Computed values

| Crystal | Symmetry | Functional | Remark | Result |
|---|---|---|---|---|
| CaTiCo10 | P6/mmm | DFT (r2SCAN) | doubtful; another spin order may be lower | net moment per formula unit 15.49 μB |
| FeNi$_{6}$Ge | P4/mmm | DFT (LDA) | - | net magnetisation per formula unit 5.15 Bohr magnetons |
| SrAlNbO$_{5}$ | C2/c | DFT (r2SCAN) | - | net magnetisation per formula unit 0.00 Bohr magnetons |
| Li$_{2}$MoTe$_{3}$ | Amm2 | DFT (r2SCAN) | - | total spin moment per formula unit 0.00 μB |
| RhCo | Pm | DFT-PBEsol | another spin order may be lower | total magnetic moment 1.96 μB per formula unit |
| AlPO4 | P21 | DFT (r2SCAN) | - | net moment 0.00 μB/formula unit |
| tetragonal ErRh2PtB | P4/mmm, #123 | hybrid DFT (HSE06) | another spin order may be lower | magnetic moment 3.01 μB per formula unit |
| Sc2Ti2C3 | C2/m | DFT (r2SCAN) | the magnetic order is undecided | total spin moment 0.40 μB/formula unit |
| KTbS2 | R-3m | PBEsol+SOC | other calculations of this phase find no net moment | net magnetic moment 5.93 μB/formula unit |
| PtVO$_{4}$ | Pmc2$_{1}$ | r2SCAN+U | the magnetic order is undecided | net magnetic moment 0.00 μB/formula unit |
| MnCoRhGe | F$\bar{4}$3m | DFT-PBE | - | total magnetic moment 5.0 μB per formula unit |
| K$_{2}$HgO$_{2}$ | I4/mmm | r2SCAN+rVV10 | - | total spin moment 0.00 μB per formula unit |
| Ca$_{2}$RuCuO$_{6}$ | R3 | hybrid DFT (HSE06) | doubtful; another spin order may be lower | net magnetic moment 1.0 μB/formula unit |
| Ba$_{7}$Sr$_{8}$CaO$_{16}$ | R$\bar{3}$m | r2SCAN0 | - | total spin moment per formula unit 0.00 μB |
| Na$_{4}$Sc$_{3}$VO$_{8}$ | R$\bar{3}$m | r2SCAN+U | - | magnetic moment per formula unit 0.00 μB |
| BaSn(BO3)2 | R-3 | r2SCANh | - | total magnetic moment 0.00 μB per formula unit |